Task: estimate the r2SCAN+rVV10 result for K<sub>3</sub>Pt<sub>2</sub>S<sub>4</sub> (Cmcm, #63).
Answer: resistivity–mean free path product along the worst axis 667 ×10⁻¹⁶ Ω m² and spin polarization of the current -94 %

Task: estimate the DFT (r2SCAN) result for Gd3Pt4 (R-3).
Answer: resistivity–mean free path product along the worst axis 35.3 ×10⁻¹⁶ Ω m² and spin polarization of the current -6 %

Q: What does DFT (r2SCAN) give for SrCoC (P2<sub>1</sub>/c, #14)?
A: The resistivity–mean free path product along the worst axis is 249 ×10⁻¹⁶ Ω m².

Q: What does DFT (r2SCAN) give for Ca2PdCu4As3 (P-4m2)?
A: The resistivity–mean free path product along the worst axis is 67.4 ×10⁻¹⁶ Ω m².

Task: estimate the DFT (r2SCAN) result for MgPd<sub>8</sub>Sb<sub>2</sub> (Immm, #71).
Answer: resistivity–mean free path product along the worst axis 22.8 ×10⁻¹⁶ Ω m²

Q: What does DFT (r2SCAN) give for Fe<sub>3</sub>Ir<sub>4</sub> (I4/mmm, #139)?
A: The resistivity–mean free path product along the worst axis is 20.2 ×10⁻¹⁶ Ω m² and the spin polarization of the current is 3 %.

Q: What does DFT (r2SCAN) give for YZrZn (Cmcm, #63)?
A: The resistivity–mean free path product along the worst axis is 20.0 ×10⁻¹⁶ Ω m².

Task: estimate the r2SCAN+rVV10 result for TiSbSe<sub>4</sub> (C2/m, #12).
Answer: resistivity–mean free path product along the worst axis 93.0 ×10⁻¹⁶ Ω m²

Q: What does r2SCAN+rVV10 give for BaAu<sub>2</sub>BiAs (P2<sub>1</sub>/m, #11)?
A: The resistivity–mean free path product along the worst axis is 80.6 ×10⁻¹⁶ Ω m².

Q: What does DFT (r2SCAN) give for Y<sub>2</sub>CoGa<sub>3</sub> (Cm, #8)?
A: The resistivity–mean free path product along the worst axis is 46.7 ×10⁻¹⁶ Ω m².

Task: estimate the DFT (r2SCAN) result for AgIn<sub>2</sub>Sn (P-3m1, #164).
Answer: resistivity–mean free path product along the worst axis 11.5 ×10⁻¹⁶ Ω m²

Task: estimate the DFT (r2SCAN) result for LaCuAs<sub>2</sub> (P4/nmm, #129).
Answer: resistivity–mean free path product along the worst axis 571 ×10⁻¹⁶ Ω m²

Q: What does DFT (r2SCAN) give for CaNi<sub>4</sub>SbP<sub>2</sub> (P4/mmm, #123)?
A: The resistivity–mean free path product along the worst axis is 11.8 ×10⁻¹⁶ Ω m².

Q: What does r2SCAN+rVV10 give for Y3FeTe (P21/m)?
A: The resistivity–mean free path product along the worst axis is 98.3 ×10⁻¹⁶ Ω m².

Task: estimate the DFT (r2SCAN) result for BaNiSi2 (Pmmn).
Answer: resistivity–mean free path product along the worst axis 158 ×10⁻¹⁶ Ω m²

Q: What does DFT (r2SCAN) give for Sc<sub>3</sub>Ir<sub>4</sub>Zn (P4/mmm, #123)?
A: The resistivity–mean free path product along the worst axis is 17.1 ×10⁻¹⁶ Ω m².